DFT results

| formula | symmetry | system | method | remark | result |
|---|---|---|---|---|---|
| KMnTe₂ | I4̄m2, #119 | - | HSE06 | - | calculated E_gap 0.00 eV |
| yttrium oxyfluoride | Pnma, #62 | carbon substitutional on oxygen (C_O) | r2SCAN with HSE06 band edges | - | (4+/2+) transition level above the valence band 2.72 eV; (4+/2+) transition level below the conduction band 3.94 eV; (-/2-) double acceptor level above the valence band 4.28 eV; (-/2-) double acceptor level below the conduction band 2.38 eV |
| Hf₆P₃Se₄S₂ | C2/m, #12 | - | r2SCAN+D3(BJ) | - | density of states within about 0.4 eV of the Fermi energy 0.270 states/eV per atom |
| ScCr₂Te₄ | C2/m, #12 | - | PBEsol | - | incompressibility 48 GPa |
| CsSnF3 | Pnma | - | r2SCAN | - | electron mass parallel to the b-axis 0.91 m_0; electron mass parallel to the a-axis 1.4 m_0; electron effective mass along the c axis 4.8 m_0 |
| InGa5AsBi5 | P3m1 | - | LDA | doubtful: it includes the strain energy of another functional's geometry | enthalpy of formation 0.01 eV/atom |
| AgIr₅S₈ | F4̄3m, #216 | - | r2SCAN | - | Vzz at the Ag nucleus 0.00 ×10²¹ V/m² |
| phenakite-type beryllium phosphorus nitride | - | - | r2SCAN | - | conduction-band density-of-states effective mass 1.1 m_0; 300 K effective density of conduction-band states NC 3e+19 per cm³; E_CB2 − E_CB1 0.28 eV; mh 1.1 m_0; hole density-of-states effective mass 1.8 m_0; effective valence band density of states (300 K) 6e+19 per cm³ |
| Cs2Gd6N2Te7 | C2/m | - | r2SCAN+rVV10 | - | elastic constant C11 46.5 GPa; elastic constant C12 17.8 GPa; elastic constant C13 30.4 GPa; elastic constant C22 75.6 GPa; elastic constant C23 24.6 GPa; elastic constant C33 57.1 GPa |
| Mg2AgSn | P21/m | - | r2SCAN | - | atomic volume 21.3 Å^3/atom |
| Sr₄SbPBr₂ | P2/m, #10 | - | HSE06 | - | calculated direct gap Eg^dir 1.59 eV; calculated band gap with SOC 1.53 eV; calculated smallest direct gap including spin–orbit coupling (SOC) 1.53 eV |
| Mg₃MoO₆ | R3, #146 | temp. 300 K | r2SCAN | - | phonon frequency below which 50% of the heat is carried 81 1/cm; phonon frequency below which 90% of the heat is carried 208 1/cm |
| AlPSe₄ | P4̄2c, #112 | - | r2SCAN+rVV10 | - | √⟨u²⟩ per Cartesian component for Al at 298 K 0.142 Å; √⟨u²⟩ per Cartesian component for P at 298 K 0.127 Å; √⟨u²⟩ per Cartesian component for Se at 298 K 0.151 Å |
| MgZr₂Pt₉ | P4/mmm, #123 | - | HSE06 | - | enthalpy of formation -1.08 eV/atom |
| MnPt₃O₈ | Pmc2₁, #26 | - | HSE06 | - | calculated direct gap Eg^dir 2.28 eV; calculated band gap with SOC 2.18 eV; mass density 9.69 g/cm^3; energy relative to competing phases 37 meV per atom |
| Sr8CuGa2 | C2/m | - | r2SCAN | - | average Bader charge of Sr 1.02 e; average Bader charge of Cu -2.58 e; average Bader charge of Ga -2.79 e |
| MnCr2F8 | I-42m | at 600 K | r2SCAN+U | - | lattice thermal conductivity κL in the a direction 3.0 W m⁻¹ K⁻¹; b-axis lattice thermal conductivity 3.0 W m⁻¹ K⁻¹; lattice thermal conductivity along the c axis 1.6 W m⁻¹ K⁻¹ |
| Pd₁₂Sn₃As | P4/mmm, #123 | - | r2SCAN | - | orbital-resolved DOS at EF for Pd 4d (eV⁻¹ per Pd atom) 0.17; orbital-resolved DOS at EF for Sn 5s (eV⁻¹ per Sn atom) 0.015; orbital-resolved DOS at EF for Sn 5p (eV⁻¹ per Sn atom) 0.14; orbital-resolved DOS at EF for As 4s (eV⁻¹ per As atom) 0.040; orbital-resolved DOS at EF for As 4p (eV⁻¹ per As atom) 0.66 |
| Ta₂V₂C₃ | C2/m, #12 | - | r2SCAN | - | elastic constant C46 -27.7 GPa |
| CaSn4Te5 | Immm | electrons | r2SCAN + SOC | The undoped crystal's own electrons and holes change the coefficient by 10 μV/K or more up to 10¹⁸ per cm³ at 600 K and up to 10¹⁹ at 900 K, and the second set's often at heavier doping and lower temperature too. Those values, of which some even have their sign reversed, hang on the gap, and on giving electrons and holes the same relaxation time. r2SCAN usually makes a gap too narrow. HSE06 gives these bands a gap of 0.40 eV | 600 K Seebeck coefficient when doped to 1e+18 carriers per cubic centimeter -212 μV K⁻¹; 600 K Seebeck coefficient when doped to 1e+19 carriers per cubic centimeter -316 μV K⁻¹; 600 K Seebeck coefficient when doped to 1e+20 carriers per cubic centimeter -172 μV K⁻¹; 600 K Seebeck coefficient when doped to 1e+21 carriers per cubic centimeter -88 μV K⁻¹ |
| Hf5Al3N | P63/mcm | N 1s core level, reference: TiN, in space group 225 | r2SCAN | - | binding energy below the Fermi energy 396.79 eV; binding energy shift ΔEB -0.38 eV; initial-state CLS -0.35 eV; screening correction to the initial-state core-level shift -0.03 eV |
| YPt2Al | Pnma | - | r2SCAN | - | yttrium 4d occupation number per atom 2.0; yttrium 4d band centre (filled states only, Fermi level at zero) -2.90 eV; platinum 5d occupation number per atom 9.0; platinum 5d band centre (filled states only, Fermi level at zero) -3.49 eV; aluminum 3p occupation number per atom 2.3; aluminum 3p band centre (filled states only, Fermi level at zero) -3.59 eV |
| NaLiNb₂Se₄ | P3̄m1, #164 | - | PET-OMat-S (machine-learned potential) | - | incompressibility 66 GPa |
| Fr₂KZrOF₅ | I4mm, #107 | - | r2SCAN + SOC | - | spin-orbit split-off energy 0.10 eV; valence-band spin splitting 1 meV; CB spin splitting 0.00 meV |